Calculated properties

## AgZn2GaTe4 (I-42m)
r2SCAN and r2SCAN+rVV10 results
maximum Pockels coefficient r_max: 5.96 pm/V
largest product of the cubed refractive index and the Pockels coefficient: 155 pm/V
max. EO figure of merit n³r/ε_r (ε_r parallel to the field): 14.0 pm/V

## ditantalum pentoxide (Cm)
DFT (r2SCAN) results
maximum Pockels coefficient r_max: 2.77 pm/V
largest product of the cubed refractive index and the Pockels coefficient: 25.9 pm/V
max. EO figure of merit n³r/ε_r (ε_r parallel to the field): 1.15 pm/V

## ZnInF₄ (P1)
DFT (r2SCAN) results
maximum Pockels coefficient r_max: 3.55 pm/V
largest product of the cubed refractive index and the Pockels coefficient: 23.9 pm/V
max. EO figure of merit n³r/ε_r (ε_r parallel to the field): 1.56 pm/V

## AgAlSiTe₄ (I4̄)
r2SCAN and r2SCAN+rVV10 results
maximum Pockels coefficient r_max: 5.87 pm/V
largest product of the cubed refractive index and the Pockels coefficient: 150 pm/V
max. EO figure of merit n³r/ε_r (ε_r parallel to the field): 14.5 pm/V

## majindeite (Mg₂Mo₃O₈)
r2SCAN and r2SCAN+U results
maximum Pockels coefficient r_max: 9.92 pm/V
largest product of the cubed refractive index and the Pockels coefficient: 72.8 pm/V
max. EO figure of merit n³r/ε_r (ε_r parallel to the field): 10.1 pm/V

## LaYZn₂As₂O₂ (P4mm)
DFT (r2SCAN) results
maximum Pockels coefficient r_max: 1.70 pm/V
largest product of the cubed refractive index and the Pockels coefficient: 33.2 pm/V
max. EO figure of merit n³r/ε_r (ε_r parallel to the field): 1.74 pm/V

## Ba₂Cu₂SeSF₂ (P4mm)
DFT (r2SCAN) results
maximum Pockels coefficient r_max: 0.91 pm/V
largest product of the cubed refractive index and the Pockels coefficient: 10.2 pm/V
max. EO figure of merit n³r/ε_r (ε_r parallel to the field): 0.75 pm/V

## CaScAlSiO₆ (C2)
DFT (r2SCAN) results
maximum Pockels coefficient r_max: 0.74 pm/V
largest product of the cubed refractive index and the Pockels coefficient: 4.21 pm/V
max. EO figure of merit n³r/ε_r (ε_r parallel to the field): 0.45 pm/V

## BaSrY₄O₈ (Pmc2₁)
DFT (r2SCAN) results
maximum Pockels coefficient r_max: 0.59 pm/V
largest product of the cubed refractive index and the Pockels coefficient: 4.47 pm/V
max. EO figure of merit n³r/ε_r (ε_r parallel to the field): 0.21 pm/V

## KLiSi₂O₅ (P2₁)
DFT (r2SCAN) results
maximum Pockels coefficient r_max: 0.77 pm/V
largest product of the cubed refractive index and the Pockels coefficient: 2.86 pm/V
max. EO figure of merit n³r/ε_r (ε_r parallel to the field): 0.48 pm/V

## HgZn₂Se₃ (Cc)
r2SCAN and r2SCAN+rVV10 results
maximum Pockels coefficient r_max: 8.23 pm/V
largest product of the cubed refractive index and the Pockels coefficient: 179 pm/V
max. EO figure of merit n³r/ε_r (ε_r parallel to the field): 13.5 pm/V

## K₂HAsO₄·6H₂O (Cc)
DFT (r2SCAN) results
maximum Pockels coefficient r_max: 2.13 pm/V
largest product of the cubed refractive index and the Pockels coefficient: 6.74 pm/V
max. EO figure of merit n³r/ε_r (ε_r parallel to the field): 1.27 pm/V

## molybdenum sulfoselenide (P6̄m2)
r2SCAN and r2SCAN+rVV10 results
maximum Pockels coefficient r_max: 0.18 pm/V
largest product of the cubed refractive index and the Pockels coefficient: 11.2 pm/V
max. EO figure of merit n³r/ε_r (ε_r parallel to the field): 0.72 pm/V

## GaAsO₃ (Cm)
DFT (r2SCAN) results
maximum Pockels coefficient r_max: 3.58 pm/V
largest product of the cubed refractive index and the Pockels coefficient: 26.5 pm/V
max. EO figure of merit n³r/ε_r (ε_r parallel to the field): 3.02 pm/V

## rubidium tetraperoxotantalate (I4̄2m)
DFT (r2SCAN) results
maximum Pockels coefficient r_max: 1.71 pm/V
largest product of the cubed refractive index and the Pockels coefficient: 7.18 pm/V
max. EO figure of merit n³r/ε_r (ε_r parallel to the field): 0.63 pm/V

## GaOF (P41212)
DFT (r2SCAN) results
maximum Pockels coefficient r_max: 0.13 pm/V
largest product of the cubed refractive index and the Pockels coefficient: 0.64 pm/V
max. EO figure of merit n³r/ε_r (ε_r parallel to the field): 0.08 pm/V